Computed values

At the r2SCAN level, LiCaHg (Cmcm) shows a fraction of daylight transmitted by a 10-nm-thick film of 40 %, an energy width ΔE of the hyperbolic window of 0.00 eV and an interband ε_2 averaged over 800–2500 nm of 45.

According to r2SCAN+U, Ba2LaFe2O7 (I4/mmm) has a fraction of daylight transmitted by a 10-nm-thick film of 84 %, an energy width ΔE of the hyperbolic window of 0.39 eV and an interband ε_2 averaged over 800–2500 nm of 3.7.

At the r2SCAN+rVV10 level, ZrSbS4 (C2/m) shows a fraction of daylight transmitted by a 10-nm-thick film of 46 %, an energy width ΔE of the hyperbolic window of 0.65 eV and an interband ε_2 averaged over 800–2500 nm of 0.66.

According to r2SCAN, Ru6Al5Si (Cmmm) has a fraction of daylight transmitted by a 10-nm-thick film of 63 %, an energy width ΔE of the hyperbolic window of 0.00 eV and an interband ε_2 averaged over 800–2500 nm of 5.1.

At the r2SCAN+rVV10 level, CaLa2InO (P4/mmm) shows a fraction of daylight transmitted by a 10-nm-thick film of 31 %, an energy width ΔE of the hyperbolic window of 0.00 eV and an interband ε_2 averaged over 800–2500 nm of 24.

At the r2SCAN+U level, Ba2YCr3O8 (P4/mmm) shows a fraction of daylight transmitted by a 10-nm-thick film of 82 %, an energy width ΔE of the hyperbolic window of 0.19 eV and an interband ε_2 averaged over 800–2500 nm of 0.53.

According to r2SCAN, SrCaAg2Zn2 (P-3m1) has a fraction of daylight transmitted by a 10-nm-thick film of 41 %, an energy width ΔE of the hyperbolic window of 0.00 eV and an interband ε_2 averaged over 800–2500 nm of 25.

At the r2SCAN level, Sc4Zr3TaN8 (R-3m) shows a fraction of daylight transmitted by a 10-nm-thick film of 82 %, an energy width ΔE of the hyperbolic window of 0.00 eV and an interband ε_2 averaged over 800–2500 nm of 11.

According to r2SCAN, Y5TaN6 (C2/m) has a fraction of daylight transmitted by a 10-nm-thick film of 90 %, an energy width ΔE of the hyperbolic window of 0.00 eV and an interband ε_2 averaged over 800–2500 nm of 6.4.

At the r2SCAN level, In (R-3m) shows a fraction of daylight transmitted by a 10-nm-thick film of 11 %, an energy width ΔE of the hyperbolic window of 0.00 eV and an interband ε_2 averaged over 800–2500 nm of 15.

According to r2SCAN+rVV10, Sr2LaSe3 (C2/m) has a fraction of daylight transmitted by a 10-nm-thick film of 90 %, an energy width ΔE of the hyperbolic window of 0.00 eV and an interband ε_2 averaged over 800–2500 nm of 0.76.

At the r2SCAN+rVV10 level, Cs3In2I7 (I4/mmm) shows a fraction of daylight transmitted by a 10-nm-thick film of 89 %, an energy width ΔE of the hyperbolic window of 0.51 eV and an interband ε_2 averaged over 800–2500 nm of 0.77.

At the r2SCAN level, ordered Ba0.5Sr0.5Ga (P4/mmm) shows a fraction of daylight transmitted by a 10-nm-thick film of 32 %, an energy width ΔE of the hyperbolic window of 0.00 eV and an interband ε_2 averaged over 800–2500 nm of 23.

According to r2SCAN, Li2LaTa2O7 (I4/mmm) has a fraction of daylight transmitted by a 10-nm-thick film of 92 %, an energy width ΔE of the hyperbolic window of 0.38 eV and an interband ε_2 averaged over 800–2500 nm of 3.4.

At the r2SCAN+rVV10 level, Cu2InGeTe4 (I-42m) shows a fraction of daylight transmitted by a 10-nm-thick film of 46 %, an energy width ΔE of the hyperbolic window of 0.17 eV and an interband ε_2 averaged over 800–2500 nm of 7.0.

According to r2SCAN, Y2AgO4 (I4/mmm) has a fraction of daylight transmitted by a 10-nm-thick film of 97 %, an energy width ΔE of the hyperbolic window of 1.65 eV and an interband ε_2 averaged over 800–2500 nm of 0.01.

According to r2SCAN, YbSe2 (P4/nmm) has a fraction of daylight transmitted by a 10-nm-thick film of 78 %, an energy width ΔE of the hyperbolic window of 1.71 eV and an interband ε_2 averaged over 800–2500 nm of 18.

According to r2SCAN, CaY2Se3 (P-3m1) has a fraction of daylight transmitted by a 10-nm-thick film of 78 %, an energy width ΔE of the hyperbolic window of 0.69 eV and an interband ε_2 averaged over 800–2500 nm of 13.

At the r2SCAN level, SrAg2Al (R-3m) shows a fraction of daylight transmitted by a 10-nm-thick film of 53 %, an energy width ΔE of the hyperbolic window of 0.21 eV and an interband ε_2 averaged over 800–2500 nm of 15.

At the r2SCAN+rVV10 level, Ba3P3I2 (Pnma) shows a fraction of daylight transmitted by a 10-nm-thick film of 81 %, an energy width ΔE of the hyperbolic window of 0.45 eV and an interband ε_2 averaged over 800–2500 nm of 1.1.

According to r2SCAN, BaSrGa4 (P6/mmm) has a fraction of daylight transmitted by a 10-nm-thick film of 53 %, an energy width ΔE of the hyperbolic window of 0.00 eV and an interband ε_2 averaged over 800–2500 nm of 20.

At the r2SCAN level, SrCaAg10 (Pmmm) shows a fraction of daylight transmitted by a 10-nm-thick film of 51 %, an energy width ΔE of the hyperbolic window of 0.00 eV and an interband ε_2 averaged over 800–2500 nm of 18.